First-principles data

Au7Sn3 (space group C2/m, No. 12) / r²SCAN / energy above the convex hull 50 meV/atom / cohesive energy 3.40 eV/atom / density of states at the Fermi energy 0.35 per eV per atom / Sommerfeld parameter γ from the bare DOS at E_F 8.3 mJ/(mol K²) / theoretical density 14.11 g/cm³ / energy of formation including the spin-orbit interaction -0.023 eV/atom
Rb2Tl3OsO6 (space group C2/m, No. 12) / r²SCAN / energy above the convex hull 36 meV/atom / cohesive energy 3.91 eV/atom / density of states at the Fermi energy 0.22 per eV per atom / Sommerfeld parameter γ from the bare DOS at E_F 6.1 mJ/(mol K²) / theoretical density 7.91 g/cm³ / energy of formation including the spin-orbit interaction -1.140 eV/atom
ordered Mg0.5Zn0.5Ru (space group P4mm, No. 99) / r²SCAN / energy above the convex hull 89 meV/atom / cohesive energy 3.99 eV/atom / density of states at the Fermi energy 0.31 per eV per atom / Sommerfeld parameter γ from the bare DOS at E_F 1.46 mJ/(mol K²) / theoretical density 8.36 g/cm³
V2S (space group P4/nmm) / r2SCAN+rVV10 / energy above the convex hull 151 meV/atom / cohesive energy 5.06 eV/atom / density of states at the Fermi energy 0.57 per eV per atom / Sommerfeld parameter γ from the bare DOS at E_F 4.02 mJ/(mol K²) / theoretical density 5.20 g/cm³
Zr3NiPt2Zn2Al (space group Amm2, No. 38) / r²SCAN / energy above the convex hull 4 meV/atom / cohesive energy 5.23 eV/atom / density of states at the Fermi energy 0.58 per eV per atom / Sommerfeld parameter γ from the bare DOS at E_F 12.24 mJ/(mol K²) / theoretical density 9.63 g/cm³ / energy of formation including the spin-orbit interaction -0.832 eV/atom
YRu2P2 (space group I4/mmm, No. 139) / r²SCAN / energy above the convex hull 0.0 meV/atom / cohesive energy 5.83 eV/atom / density of states at the Fermi energy 0.38 per eV per atom / Sommerfeld parameter γ from the bare DOS at E_F 4.45 mJ/(mol K²) / theoretical density 7.54 g/cm³
SrRhGe (space group P213, No. 198) / r²SCAN / energy above the convex hull 49 meV/atom / cohesive energy 4.41 eV/atom / density of states at the Fermi energy 0.80 per eV per atom / Sommerfeld parameter γ from the bare DOS at E_F 5.67 mJ/(mol K²) / theoretical density 6.12 g/cm³
Ce2TaReN6 (space group P21/c, No. 14) / r²SCAN / energy above the convex hull 22 meV/atom / cohesive energy 6.45 eV/atom / density of states at the Fermi energy 0.57 per eV per atom / Sommerfeld parameter γ from the bare DOS at E_F 13.5 mJ/(mol K²) / theoretical density 9.92 g/cm³ / energy of formation including the spin-orbit interaction -1.226 eV/atom
Ba3Pd2 (space group R-3c) / r²SCAN / energy above the convex hull 41 meV/atom / cohesive energy 3.33 eV/atom / density of states at the Fermi energy 0.51 per eV per atom / Sommerfeld parameter γ from the bare DOS at E_F 5.95 mJ/(mol K²) / theoretical density 5.18 g/cm³
La2YIn (space group I4/mmm, No. 139) / r²SCAN / energy above the convex hull 38 meV/atom / cohesive energy 3.94 eV/atom / density of states at the Fermi energy 1.12 per eV per atom / Sommerfeld parameter γ from the bare DOS at E_F 10.60 mJ/(mol K²) / theoretical density 6.39 g/cm³
MgPd2Zn2 (space group C2/m) / r²SCAN / energy above the convex hull 54 meV/atom / cohesive energy 3.09 eV/atom / density of states at the Fermi energy 0.23 per eV per atom / Sommerfeld parameter γ from the bare DOS at E_F 2.65 mJ/(mol K²) / theoretical density 8.29 g/cm³
Zr4NiN2 (space group Cmcm, No. 63) / r²SCAN / energy above the convex hull 2 meV/atom / cohesive energy 6.59 eV/atom / density of states at the Fermi energy 0.59 per eV per atom / Sommerfeld parameter γ from the bare DOS at E_F 9.66 mJ/(mol K²) / theoretical density 7.12 g/cm³
LaTiB4 (space group P6/mmm, No. 191) / r²SCAN / energy above the convex hull 128 meV/atom / cohesive energy 6.25 eV/atom / density of states at the Fermi energy 0.31 per eV per atom / Sommerfeld parameter γ from the bare DOS at E_F 4.44 mJ/(mol K²) / theoretical density 5.84 g/cm³
Ca2In3Sn (space group Pmm2, No. 25) / r²SCAN / energy above the convex hull 118 meV/atom / cohesive energy 2.90 eV/atom / density of states at the Fermi energy 0.47 per eV per atom / Sommerfeld parameter γ from the bare DOS at E_F 6.60 mJ/(mol K²) / theoretical density 5.59 g/cm³ / energy of formation including the spin-orbit interaction -0.468 eV/atom
Sr2MgRuO6 (space group C2/m) / r²SCAN / energy above the convex hull 0.0 meV/atom / cohesive energy 5.24 eV/atom / density of states at the Fermi energy 0.37 per eV per atom / Sommerfeld parameter γ from the bare DOS at E_F 8.7 mJ/(mol K²) / theoretical density 5.44 g/cm³
Zr3PdS (space group Cmcm, No. 63) / r²SCAN / energy above the convex hull 12 meV/atom / cohesive energy 5.85 eV/atom / density of states at the Fermi energy 0.72 per eV per atom / Sommerfeld parameter γ from the bare DOS at E_F 8.55 mJ/(mol K²) / theoretical density 6.93 g/cm³
Zr2VB6 (space group P6/mmm, No. 191) / r²SCAN / energy above the convex hull 71 meV/atom / cohesive energy 6.81 eV/atom / density of states at the Fermi energy 0.22 per eV per atom / Sommerfeld parameter γ from the bare DOS at E_F 4.59 mJ/(mol K²) / theoretical density 5.74 g/cm³
Ca4Pd5As5 (space group Cmcm) / r²SCAN / energy above the convex hull 3 meV/atom / cohesive energy 4.07 eV/atom / density of states at the Fermi energy 0.36 per eV per atom / Sommerfeld parameter γ from the bare DOS at E_F 11.9 mJ/(mol K²) / theoretical density 6.21 g/cm³
Rh2TaAl (space group P4/mmm, No. 123) / r²SCAN / energy above the convex hull 0.0 meV/atom / cohesive energy 6.47 eV/atom / density of states at the Fermi energy 0.46 per eV per atom / Sommerfeld parameter γ from the bare DOS at E_F 4.32 mJ/(mol K²) / theoretical density 11.93 g/cm³ / energy of formation including the spin-orbit interaction -0.861 eV/atom
La5MgZn6 (space group Immm, No. 71) / r²SCAN / energy above the convex hull 45 meV/atom / cohesive energy 2.81 eV/atom / density of states at the Fermi energy 0.73 per eV per atom / Sommerfeld parameter γ from the bare DOS at E_F 20.6 mJ/(mol K²) / theoretical density 6.16 g/cm³
Eu3Rh8B6 (space group Fmmm, No. 69) / r²SCAN / energy above the convex hull 0.0 meV/atom / cohesive energy 5.83 eV/atom / density of states at the Fermi energy 0.53 per eV per atom / Sommerfeld parameter γ from the bare DOS at E_F 21.2 mJ/(mol K²) / theoretical density 9.58 g/cm³
ScMnB4 (space group Pbam, No. 55) / r²SCAN / energy above the convex hull 0.0 meV/atom / cohesive energy 6.05 eV/atom / density of states at the Fermi energy 0.25 per eV per atom / Sommerfeld parameter γ from the bare DOS at E_F 3.60 mJ/(mol K²) / theoretical density 4.51 g/cm³
Ni2Zn3In (space group P6/mmm, No. 191) / r²SCAN / energy above the convex hull 88 meV/atom / cohesive energy 2.82 eV/atom / density of states at the Fermi energy 0.45 per eV per atom / Sommerfeld parameter γ from the bare DOS at E_F 6.36 mJ/(mol K²) / theoretical density 8.36 g/cm³
CsBi2Cl8 (space group Cmmm, No. 65) / r2SCAN+rVV10 / energy above the convex hull 40 meV/atom / cohesive energy 2.84 eV/atom / density of states at the Fermi energy 0.04 per eV per atom / Sommerfeld parameter γ from the bare DOS at E_F 1.1 mJ/(mol K²) / theoretical density 4.44 g/cm³ / energy of formation including the spin-orbit interaction -1.267 eV/atom